Crystal & Space group & Case & Method & Remark & Result & experiment \\
\hline
Cs2LiLa(BO3)2 & Pbcm & - & r2SCAN meta-GGA & without LO-TO splitting & highest-frequency Γ mode without LO–TO splitting 1344 1/cm & - \\
TiNiRuIr & Pmmm & - & r2SCAN meta-GGA & - & bulk modulus K 266 GPa & - \\
GaAl7O12 & R-3 & Mn on Ga's site, in the growth that favours it most & r2SCAN with HSE06 band edges & - & formation energy at the VBM for charge state +1 -2.89 eV; formation energy at the VBM for charge state -1 4.53 eV; formation energy at the VBM for charge state -2 12.19 eV; formation energy at the VBM for charge state -3 19.30 eV; formation energy at the VBM for charge state -4 27.09 eV & - \\
C$_4$H$_4$ClNOS & P2$_1$/c & - & r2SCAN+rVV10 & - & electric field gradient V$_{zz}$ at Cl 37.5 ×10²¹ V/m²; chlorine electric field gradient (EFG) asymmetry parameter 0.09; unsigned quadrupole coupling constant (QCC) of Cl 74.1 MHz; highest pure quadrupole resonance frequency of chlorine 37.1 MHz & - \\
LaCuGa & P6$_3$/mmc & - & r2SCAN meta-GGA & - & average net Bader charge per La atom 1.47 e; average net Bader charge per Cu atom -0.68 e; average net Bader charge per Ga atom -0.79 e & - \\
Nd$_2$ScCrO$_6$ & P2$_1$/c & - & r2SCAN+U & - & unsigned quadrupole coupling constant (QCC) of Cr 2.40 MHz; highest pure quadrupole resonance frequency of chromium 1.24 MHz & - \\
SnSe$_2$(0001) surface & R-3m & Se termination above Sn, from the bulk band edges & HSE06 hybrid DFT & - & surface electron affinity χ 5.52 eV & SnSe2 (P-3m1): surface electron affinity = 5.18 eV (n-type) \\
ZrSc$_7$As$_4$ & I-42m & - & PET-OMat-S (machine-learned potential) & - & min. optical phonon freq. at Γ (imag. as negative) 86.78 1/cm & - \\
Bi$_2$WO$_6$ & Aea2 & -2.25% uniaxial strain parallel to [010] & r2SCAN meta-GGA & - & min. optical phonon freq. at Γ (imag. as negative) -31.04 1/cm; direction-averaged optical dielectric constant 5.676; zero-frequency electronic refractive index (directional average) 2.382 & - \\
W$_2$Co$_5$Rh & Amm2 & - & r2SCAN meta-GGA & - & net magnetic moment μ 0.00 Bohr magnetons per atom & - \\
ScMo$_2$AlC$_2$ MAX phase & - & - & r2SCAN meta-GGA & - & dip position in the reflection spectrum 480 nm; R at the reflectance dip 38 % & - \\
Na$_2$TaCl$_6$ & P2$_1$/c & - & r2SCAN+rVV10 & - & theoretical electronic band gap 0.43 eV & - \\
La3Au3Bi4 & I-43d & Au vacancy & HSE06 hybrid DFT & - & acceptor ionization energy (0/−) 0.01 eV; acceptor level (0/−) below E$_c$ 0.76 eV & - \\
Ca$_3$Pd$_2$Au$_4$ & C2/m & - & r2SCAN meta-GGA & - & density of states at the Fermi level with spin-orbit coupling 0.40 per eV per atom & - \\
CaSeO4 & Cmce & - & r2SCAN meta-GGA & - & elastic shear modulus 30.7 GPa; tensile modulus 80.0 GPa; Poisson ratio (ν) 0.30; ρ 3.67 g/cm^3; bulk modulus −V(∂P/∂V) 67.6 GPa; universal anisotropy 3.1 & CaSeO4 (tetragonal, I41/a): density = 3.93 g/cm³ \\
Pt$_7$Cu & Fm-3m & - & r2SCAN meta-GGA & metallic, and in good metals electrons carry most of the heat & Wiedemann–Franz electronic thermal conductivity at room temperature 76 W m-1 K-1; bulk-to-shear modulus ratio 3.42; longitudinal sound velocity v$_L$ 4.26 km s⁻¹; shear wave velocity 1.96 km s⁻¹; Debye-averaged speed of sound 2.20 km s⁻¹; Debye temperature 267 K; κ$_L$,min 0.75 W m-1 K-1 & - \\